Calculated properties

r2SCAN+rVV10 shifted to the HSE06 gap gives CsFeSe3Zr [P21/m] a zero-frequency electronic refractive index of 2.78, an optical permittivity ε_opt of 7.74, a refractive index at 589 nm of 3.16, a long-wavelength birefringence of 0.565, a Δn at 589 nm of 1.175 and a lowest photon energy with direct absorption coefficient α_dir ≥ 1 μm⁻¹ of 0.96 eV.
r2SCAN+U shifted to the HSE06 gap gives Tl3NiMn2Cl9 [P-3m1] a zero-frequency electronic refractive index of 1.99, an optical permittivity ε_opt of 3.95, a refractive index at 589 nm of 2.05, a long-wavelength birefringence of 0.001, a Δn at 589 nm of 0.003 and a ν_d of 23.
r2SCAN shifted to the HSE06 gap predicts that AgF6InK2 [R-3] has a zero-frequency electronic refractive index of 1.49, an optical permittivity ε_opt of 2.21, a refractive index at 589 nm of 1.50, a long-wavelength birefringence of 0.004, a Δn at 589 nm of 0.004 and a ν_d of 58.
r2SCAN shifted to the HSE06 gap+SOC gives BiBr6CsTl2 [R3] a zero-frequency electronic refractive index of 2.06, an optical permittivity ε_opt of 4.23, a refractive index at 589 nm of 2.20, a long-wavelength birefringence of 0.015, a Δn at 589 nm of 0.017 and a ν_d of 8.1.
r2SCAN shifted to the HSE06 gap predicts that IrSeSi [P21/c] has a zero-frequency electronic refractive index of 3.69, an optical permittivity ε_opt of 13.6, a refractive index at 589 nm of 4.39, a long-wavelength birefringence of 0.215, a Δn at 589 nm of 0.472 and a lowest photon energy with direct absorption coefficient α_dir ≥ 1 μm⁻¹ of 1.75 eV.
r2SCAN+U shifted to the HSE06 gap gives Na4Fe3AlO8 [P1] a zero-frequency electronic refractive index of 1.76, an optical permittivity ε_opt of 3.08, a refractive index at 589 nm of 1.80, a long-wavelength birefringence of 0.019, a Δn at 589 nm of 0.022 and a ν_d of 24.
r2SCAN shifted to the HSE06 gap+SOC gives BiZrCl2 [P-1] a zero-frequency electronic refractive index of 3.59, an optical permittivity ε_opt of 12.9, a long-wavelength birefringence of 1.974, a Δn at 589 nm of 0.781 and a lowest photon energy with direct absorption coefficient α_dir ≥ 1 μm⁻¹ of 0.89 eV.
r2SCAN shifted to the HSE06 gap predicts that LiCd2GaS4 [I-42m] has a zero-frequency electronic refractive index of 2.21, an optical permittivity ε_opt of 4.90, a refractive index at 589 nm of 2.32, a long-wavelength birefringence of 0.017, a Δn at 589 nm of 0.022 and a ν_d of 15.
r2SCAN+U shifted to the HSE06 gap gives Ca2MoO4 [Pbca] a zero-frequency electronic refractive index of 2.13, an optical permittivity ε_opt of 4.54, a refractive index at 589 nm of 2.22, a long-wavelength birefringence of 0.052, a Δn at 589 nm of 0.078 and a lowest photon energy with direct absorption coefficient α_dir ≥ 1 μm⁻¹ of 1.99 eV.
r2SCAN+rVV10 shifted to the HSE06 gap gives C14H13NO2 [P-1] a zero-frequency electronic refractive index of 1.83, an optical permittivity ε_opt of 3.34, a refractive index at 589 nm of 1.91, a long-wavelength birefringence of 0.454, a Δn at 589 nm of 0.567 and a ν_d of 10.
r2SCAN shifted to the HSE06 gap predicts that Zr2FeNiSb2 [I-42d] has a zero-frequency electronic refractive index of 4.16, an optical permittivity ε_opt of 17.3, a refractive index at 589 nm of 5.90, a long-wavelength birefringence of 0.039, a Δn at 589 nm of 0.264 and a lowest photon energy with direct absorption coefficient α_dir ≥ 1 μm⁻¹ of 1.70 eV.
r2SCAN+U shifted to the HSE06 gap gives Co2F5Na [Cmcm] a zero-frequency electronic refractive index of 1.47, an optical permittivity ε_opt of 2.17, a refractive index at 589 nm of 1.48, a long-wavelength birefringence of 0.010, a Δn at 589 nm of 0.010 and a ν_d of 61.
r2SCAN+U shifted to the HSE06 gap gives CaCr2O4 [Fd-3m] a zero-frequency electronic refractive index of 2.00, an optical permittivity ε_opt of 4.00, a refractive index at 589 nm of 2.04, a ν_d of 32, a lowest photon energy with direct absorption coefficient α_dir ≥ 1 μm⁻¹ of 4.52 eV and a theoretical E_onset − E_g of 0.25 eV.
r2SCAN+rVV10 shifted to the HSE06 gap gives BiCuLa2Se5 [Cmc21] a zero-frequency electronic refractive index of 3.40, an optical permittivity ε_opt of 11.6, a refractive index at 589 nm of 4.16, a long-wavelength birefringence of 0.111, a Δn at 589 nm of 0.486 and a lowest photon energy with direct absorption coefficient α_dir ≥ 1 μm⁻¹ of 1.56 eV.
r2SCAN+rVV10 shifted to the HSE06 gap gives CuHO5STl [P21/m] a zero-frequency electronic refractive index of 1.81, an optical permittivity ε_opt of 3.27, a refractive index at 589 nm of 1.84, a long-wavelength birefringence of 0.079, a Δn at 589 nm of 0.092 and a ν_d of 38.
r2SCAN+rVV10 shifted to the HSE06 gap predicts that Hg3SiO2F6 [P-3m1] has a zero-frequency electronic refractive index of 1.72, an optical permittivity ε_opt of 2.95, a refractive index at 589 nm of 1.75, a long-wavelength birefringence of 0.158, a Δn at 589 nm of 0.174 and a ν_d of 33.
r2SCAN+rVV10 shifted to the HSE06 gap gives Bi2Cl2SeTe [P3m1] a zero-frequency electronic refractive index of 2.89, an optical permittivity ε_opt of 8.37, a refractive index at 589 nm of 3.29, a long-wavelength birefringence of 0.293, a Δn at 589 nm of 0.472 and a lowest photon energy with direct absorption coefficient α_dir ≥ 1 μm⁻¹ of 1.84 eV.
r2SCAN+U shifted to the HSE06 gap gives AlF6LiNi [P42nm] a zero-frequency electronic refractive index of 1.45, an optical permittivity ε_opt of 2.09, a refractive index at 589 nm of 1.45, a long-wavelength birefringence of 0.020, a Δn at 589 nm of 0.021 and a ν_d of 100.
r2SCAN+rVV10 shifted to the HSE06 gap gives Pb2Bi2Se5 [P-3m1] a zero-frequency electronic refractive index of 4.09, an optical permittivity ε_opt of 16.8, a refractive index at 589 nm of 5.57, a long-wavelength birefringence of 0.101, a Δn at 589 nm of 0.879 and a lowest photon energy with direct absorption coefficient α_dir ≥ 1 μm⁻¹ of 1.35 eV.
r2SCAN+rVV10 shifted to the HSE06 gap gives P4Sr3 [Fdd2] a zero-frequency electronic refractive index of 2.92, an optical permittivity ε_opt of 8.52, a refractive index at 589 nm of 3.50, a long-wavelength birefringence of 0.400, a Δn at 589 nm of 0.676 and a lowest photon energy with direct absorption coefficient α_dir ≥ 1 μm⁻¹ of 1.75 eV.
r2SCAN+rVV10 shifted to the HSE06 gap gives C6H6AgClO4 [Cmcm] a zero-frequency electronic refractive index of 1.82, an optical permittivity ε_opt of 3.32, a refractive index at 589 nm of 1.87, a long-wavelength birefringence of 0.120, a Δn at 589 nm of 0.149 and a ν_d of 26.
r2SCAN shifted to the HSE06 gap gives Ba3O9Y4 [R32] a zero-frequency electronic refractive index of 1.93, an optical permittivity ε_opt of 3.72, a refractive index at 589 nm of 1.97, a long-wavelength birefringence of 0.021, a Δn at 589 nm of 0.025 and a ν_d of 36.
r2SCAN+rVV10 shifted to the HSE06 gap gives Cs2HgI2F2 [I4/mmm] a zero-frequency electronic refractive index of 1.89, an optical permittivity ε_opt of 3.57, a refractive index at 589 nm of 1.95, a long-wavelength birefringence of 0.265, a Δn at 589 nm of 0.321 and a ν_d of 19.
r2SCAN+rVV10 shifted to the HSE06 gap predicts that C11H8N2S [P21] has a zero-frequency electronic refractive index of 1.90, an optical permittivity ε_opt of 3.61, a refractive index at 589 nm of 1.98, a long-wavelength birefringence of 0.398, a Δn at 589 nm of 0.474 and a ν_d of 15.